wurtzite InP [P63mc], interstitial P by r2SCAN+rVV10 with HSE06 band edges (remark: further charges may be stable) => transition level above valence band (+3/+1) 0.05 eV, transition level below conduction band (+3/+1) 1.43 eV, transition level above valence band (+1/0) 0.67 eV, transition level below conduction band (+1/0) 0.81 eV, transition level above valence band (0/-1) 1.21 eV, transition level below conduction band (0/-1) 0.27 eV